SbSeCl in P21/m by rVV10 → unit cell volume (Z = 2) 173.6 Å³
tetragonal TlGaTe2 in I4/mcm, #140 by PET-OMAD-S (machine-learned potential) → unit cell volume 470.7 Å³, number of formula units Z 4, volume per atom 29.42 Å³
hexagonal KBC in P6_3/mmc, #194 by SCAN → conventional cell volume (6 atoms) 68.88 Å³
La3P2Se in C2/m by BEEF-vdW → cell volume 338.5 Å³, number of formula units Z 2
rhombohedral Sr2PtAl in R3m, #160 by HSE06 → volume of the conventional unit cell (hexagonal axes, 12 atoms) 411.7 Å³
rhombohedral B12OS in R3m, #160 by r²SCAN+rVV10 → cell volume (hexagonal axes) 335.2 Å³, number of atoms in the cell 42, volume per atom 7.980 Å³
AgAuSnO2 in C2/c by SCAN+rVV10 → unit-cell volume (Z = 4) 327.6 Å³, volume per atom 16.38 Å³
PbFCl-type SmOCl by SevenNet-0 (machine-learned potential) → cell volume V (Z = 2) 109.9 Å³